Within MEAM (force field), MnFeCo3Ni3 in P4mm is found to have a volume of the conventional unit cell (8 atoms) of 89.82 Å³ and a volume per atom of 11.23 Å³.

InAg2BO4 in #82 was studied in vdW-DF3-opt2, where its volume of the conventional unit cell (16 atoms) equals 200.0 Å³.

Within r2SCAN, Mn4V2GeSi in #107 (remark: doubtful) is found to have a volume of the conventional unit cell of 369.8 Å³ and a number of formula units Z of 4.

Within r2SCAN, Be2ZrH2 in #164 is found to have a volume of the conventional unit cell of 41.95 Å³ and a number of formula units Z of 1.

Within RPBE, La5Ge3 in #193 is found to have a volume of the conventional unit cell of 505.3 Å³ and a number of atoms in the cell of 16.

Within vdW-DF2, ScAgAlSn in Pmmm is found to have a volume of the conventional unit cell (Z = 1) of 85.90 Å³.

Within LDA, Ta in #229 is found to have a volume of the conventional unit cell of 34.42 Å³ and a number of atoms in the cell of 2.

Within revTPSS, scheelite-type MoCaO4 is found to have a volume of the conventional unit cell (Z = 4) of 312.7 Å³ and a volume per atom of 13.03 Å³.

Within PBEsol, HgBe4SSe4 in R3m is found to have a volume of the conventional unit cell (hexagonal axes) of 548.6 Å³, a number of atoms in the cell of 30 and a volume per atom of 18.29 Å³.

Within r2SCAN+rVV10, CrBeO4 in #82 is found to have a volume of the conventional unit cell (Z = 2) of 163.1 Å³.

Within r2SCAN, AlZn2RhSc4 in #166 is found to have a volume of the conventional unit cell (hexagonal axes) of 435.8 Å³ and a number of atoms in the cell of 24.

In2SrBa2AsP3 in #8 was studied in HSE06, where its volume of the conventional unit cell (18 atoms) equals 516.2 Å³ and its volume per atom equals 28.68 Å³.

AlAuTa in #194 was studied in r2SCAN-L, where its volume of the conventional unit cell equals 100.1 Å³ and its number of formula units Z equals 2.

RuAs3 in #2 was studied in r2SCAN, where its volume of the conventional unit cell (16 atoms) equals 293.1 Å³ and its volume per atom equals 18.32 Å³.

Within r2SCAN, MgCN2 in R-3m is found to have a volume of the conventional unit cell (hexagonal axes, 12 atoms) of 130.3 Å³ and a volume per atom of 10.86 Å³.

PtTa in #123 was studied in r2SCAN, where its volume of the conventional unit cell (2 atoms) equals 32.25 Å³.

Within r2SCAN+rVV10, VAg3SSe3 in #160 is found to have a volume of the conventional unit cell (hexagonal axes, Z = 3) of 659.7 Å³.

Within PBEsol, SnY2N in #166 is found to have a volume of the conventional unit cell (hexagonal axes, Z = 3) of 241.9 Å³.

δ-Ni2Si was studied in LDA, where its volume of the conventional unit cell (Z = 4) equals 123.8 Å³.

Within r2SCAN+U, GaCo8B15O32 in #1 is found to have a volume of the conventional unit cell (Z = 1) of 453.0 Å³.

Within PBEsol, L12 Cu3Au is found to have a volume of the conventional unit cell of 51.28 Å³, a number of atoms in the cell of 4 and a volume per atom of 12.82 Å³.

cooperite (PtS) was studied in rVV10, where its volume of the conventional unit cell (4 atoms) equals 77.96 Å³.

Cs2RbYBr6 in P21/c was studied in r2SCAN+rVV10, where its volume of the conventional unit cell equals 807.0 Å³ and its number of atoms in the cell equals 20.

V3Ti3Cr2Li4O16 in #1 was studied in r2SCAN+U, where its volume of the conventional unit cell equals 288.4 Å³, its number of atoms in the cell equals 28 and its volume per atom equals 10.30 Å³.